| Compound | Space group | Functional | Result |
|---|---|---|---|
| monoclinic Ca$_{4}$Cu$_{3}$Ga | No. 6 | DFT (r2SCAN) | volume of the unit cell (Z = 1) 219.7 Å³ |
| Ca3Ag2Ga | P4/mmm | PET-MAD-S 1.6 (machine-learned potential) | volume of the unit cell (Z = 1) 148.3 Å³ |
| BaAu2 | P6/mmm | DFT (PBEsol) | volume of the unit cell (Z = 1) 81.86 Å³ |
| CsCeHgS3 | Cmcm | r2SCAN+rVV10 | volume of the unit cell 714.0 Å³; number of formula units Z 4 |
| orthorhombic Ir$_{2}$CuNiAl$_{4}$ | No. 21 | DFT (r2SCAN) | volume of the unit cell (Z = 2) 209.8 Å³; volume per atom 13.11 Å³ |
| trigonal CdHgS$_{2}$ | No. 156 | PET-MAD-S 1.6 (machine-learned potential) | volume of the unit cell (8 atoms) 206.0 Å³ |
| tetragonal Ni$_{8}$Ga | No. 139 | r2SCAN+rVV10 | volume of the unit cell 191.6 Å³; number of atoms in the cell 18 |
| tetragonal Ag$_{7}$Cu$_{3}$ | No. 123 | DFT (r2SCAN) | volume of the unit cell (Z = 1) 155.5 Å³ |